First-principles data

r²SCAN+U gives tetragonal NiPtTeO6 [P42nm] a largest spin moment within a sphere of 1.68 μB and a best other order less best altermagnet of -6.2 meV per magnetic atom.
r²SCAN shifted to the HSE06 gap predicts that tetragonal TlPb2Ta3O10 [P4/mmm] has a refractive index at long wavelengths of 2.21, an electronic permittivity of 4.90, a refractive index at 589 nm of 2.28, a birefringence at long wavelengths of 0.017, a birefringence at 589 nm of 0.011 and a Abbe number of 27.
PET-MAD-S 1.6 (machine-learned potential) predicts that monoclinic Sc6BC [P2/m] (+1.6% biaxial strain in the (001) plane, other dimensions held) has an energy relative to the unstrained cell of 5.147 meV/atom and a mean in-plane stress, positive in tension of 2.429 GPa.
r²SCAN+rVV10 gives trigonal Mg3Nb6O11(11-20)/cubic CdSe(110) a work of separation of 1.38 J/m², a shortest distance across of 2.11 Å and an interface dipole of -0.487 eV.
r2SCAN predicts that rhombohedral MnPd3O8 [R-3m] (at 300 K) has a frequency below which heat is carried in 100 nm grains (50%) of 125 cm-1 and a frequency below which heat is carried in 100 nm grains (90%) of 271 cm-1.
PBEsol gives CdHgZnSe3 [P3m1] an elastic constant C44 of 15.35 GPa, a Poisson's ratio (Hill average) of 0.358, a longitudinal speed of sound in a polycrystal of 3.475 km/s, a transverse speed of sound in a polycrystal of 1.635 km/s and an elastic Debye temperature of 184.0 K.
r²SCAN+rVV10 predicts that C11H18O3 [P21] has an electron mass (along b) of 2.5 m_e and an electron mass (along a) of 3.0 m_e.
r2SCAN gives tetragonal Ag3TiS4 [I-42m] a unscreened plasma energy of free electrons of 1.61 eV, a least unscreened plasma energy over polarisations of 1.07 eV, a lowest plasmon of 15.39 eV, a sunlight absorbed by an opaque piece of 72 %, a daylight through a 10 nm film of 63 % and a width of hyperbolic range of 0.00 eV.
r²SCAN+U gives monoclinic Ba3Cu2Al2F16 [P21] a calculated least direct gap of 3.31 eV.
r²SCAN+rVV10 gives Zn23.2Sn12.6In6.3O57.9 glass (remark: a learned potential made the glass) a density of 6.145 g/cm³, a Young's modulus of 103.980 GPa, a mean coordination of the cations of 4.918, a mean bond length of 2.048 Å and a formation energy of -1.665 eV/atom.
r2SCAN predicts that monoclinic Ru2Rh6Pt [C2/m] has a width of hyperbolic range of 0.00 eV and a mean interband ε2 from 800 to 2500 nm of 102.
r²SCAN with HSE06 band edges predicts that V on Ca's site in Ca3AsN [Pnma] (site 4c at 0.01 0.25 0.04) has a unpaired electrons (charge +3) of 0.00, a unpaired electrons (charge +2) of 1, a unpaired electrons (charge +1) of 2 and a unpaired electrons (charge 0) of 3.
r²SCAN+rVV10 gives triclinic Mg3O2(TeO3) [P-1] a calculated band gap of 3.10 eV.
r2SCAN gives Y4Zn3Al [Pmmm] a bulk modulus of 66 GPa.
r2SCAN predicts that triclinic La23ThOTe46 [P1] has a density of 6.67 g/cm³, a cohesive energy of 4.52 eV/atom and a states at Fermi level of 0.106 per eV per atom.
r²SCAN+rVV10 gives orthorhombic CuNbMo2Se6 [Cmc21] a formation energy of -0.75 eV/atom.